| Compound | Symmetry | Case | Functional | Remark | Result | measured |
|---|---|---|---|---|---|---|
| IrO3Sr | Cmcm | - | r2SCAN | - | absolute local spin moment on Ir including SOC 0.31 μB | - |
| InO6Y3 | Cmc2_1 | temperature: 300 | HSE06 | - | HSE06 lattice thermal conductivity κ_lat in the c direction at room temperature from the phonon Boltzmann equation 4.89 W/(m K) | - |
| ClCs2I3Sr | Immm | - | HSE06 | - | calculated electronic band gap 4.93 eV | - |
| NTi | - | diffusion of interstitial hydrogen | r2SCAN | - | E_mig for 3D diffusion 0.43 eV | - |
| GaInO4Zn | R3m | substitutional titanium impurity at the gallium site | r²SCAN with HSE06 band edges | further charges may be stable | trap depth E_c − E_t (+1/0) 0.03 eV | - |
| Cu2S3Sn | Fdd2 | - | r2SCAN | - | B/G 2.55; longitudinal wave velocity 4.90 km s⁻¹; transverse elastic wave velocity v_t 2.49 km s⁻¹; mean sound velocity v_m 2.79 km s⁻¹; Debye temperature 306 K; κ_min 0.75 W/(m K) | Cu2S3Sn (high-temperature cubic, F-43m): longitudinal speed of sound = 4.95 km/s (polycrystal, ultrasonic); Cu2S3Sn (phase not stated): Debye temperature = 214 K |
| Sb6Sn2Sr5 | Pbam | Mössbauer hyperfine parameters of 121Sb | r²SCAN+rVV10 | - | average isomer shift relative to InSb 0.17 mm/s | - |
| Al2Se2Te | I4_1md | - | r2SCAN | - | shear modulus 19 GPa; E 46 GPa | - |
| Al3In2P4Sb | R3m | - | HSE06 | - | atomic volume 24.2 Å3/atom | - |
| MgHfPdPt | F-43m | - | r2SCAN | - | CIELAB lightness L* 72; a* (CIELAB colour) 15; color parameter b* 14; CIE 1976 a,b chroma 20 | - |
| Pt3Au2 | P-3m1 | - | r²SCAN+rVV10 | - | density of states N(E) averaged over approximately E_F ± 0.2 eV 0.897 states/eV per atom | - |
| Co3Ga5Sc2 | Ibam | (010)-oriented surface | r2SCAN | - | workfunction 4.14 eV | - |
| K2CaCdAs2 | P-4m2 | - | r²SCAN+rVV10 | - | atomic volume 29.1 Å3/atom | - |
| Ba4O10Sn3 | I4/mmm | hole transport | HSE06+SOC | - | thermoelectric power (TEP) at room temperature with doping of 1e+18 per cubic centimetre 766 uV/K; thermoelectric power (TEP) at room temperature with doping of 1e+19 per cubic centimetre 568 uV/K; thermoelectric power (TEP) at room temperature with doping of 1e+20 per cubic centimetre 369 uV/K; thermoelectric power (TEP) at room temperature with doping of 1e+21 per cubic centimetre 170 uV/K | - |
| Mn3PdTi4 | P4/mmm | - | PBEsol+DMFT | - | max. long-lived d moment (PM state) 0.700 μB; maximum short-time (τ = 0) d-shell moment 2.098 μB; quasiparticle mass enhancement 1/Z 1.466 | - |
| BCo2HfRu | P4/mmm | - | r2SCAN | - | 450 nm reflectance 51 %; 550 nm reflectance 51 %; 633 nm reflectance 49 %; 650 nm reflectance 49 % | - |